First-principles data

[DFT (r2SCAN)] LiInN (P6₃/mmc): unit cell volume = 158.6 Å³, number of atoms in the cell = 12